crystal, space group, case, observed, method, result
rhombohedral BaC2O2N2, No. 148, -, -, r2SCAN+rVV10, bulk modulus 52 GPa
TaS2, -, sheet, -, PBE+D3(BJ), density of states within about 0.2 eV of the Fermi level 0.746 states/eV per atom
tetragonal LiVO2, No. 141, -, LiVO2 (R-3m): density 4.4 g/cm³, r2SCAN+U, density 4.18 g/cm³; energy above competing phases -41 meV/atom
RbAlS2, C2/c, -, -, GGA-PBE, magnetic moment 0.00 μB/atom
orthorhombic Cs2ZrTe2S, No. 63, -, -, GGA-PBE, volume 44.2 Å³/atom
monoclinic U4Se3S5, No. 6, -, -, r²SCAN, formation energy -1.74 eV/atom
NaAgSc2Te2Se2, P4/mmm, -, -, PET-MAD-S 1.6 (machine-learned potential), formation energy -1.19 eV/atom
orthorhombic KZnPS4, No. 23, -, -, r2SCAN+rVV10, calculated band gap 2.77 eV
monoclinic WMoS4, No. 8, -, -, r2SCAN+rVV10, magnetic moment 0.00 μB/atom
tetragonal Mg4GeTe5, No. 82, -, -, r2SCAN+rVV10, volume 34.2 Å³/atom
orthorhombic Na2Al3F11, No. 63, -, -, r2SCAN+rVV10, density 2.98 g/cm³; energy above competing phases 58 meV/atom; cohesive energy 5.11 eV/atom
tetragonal LaRuPO, No. 129, -, -, PET-MAD, rise of pressure for each kelvin at fixed volume and 300 K by a learned potential 2.25 MPa/K